DFT results

formula  space group  system  functional  result
GaAl3N2P2  P3m1  +3% biaxial strain in the (0001) plane  MACE-MPA-0 (machine-learned potential)  lowest q = 0 optical phonon frequency ν_opt (minus sign if imaginary) 88.72 cm-1
tetragonal Y₅Mg₄Al intermetallic  P4/mmm, no. 123  -  r²SCAN  optical reflectivity R at 450 nm 54 %; optical reflectivity R at 550 nm 53 %; optical reflectivity R at 633 nm 54 %; optical reflectivity R at 650 nm 54 %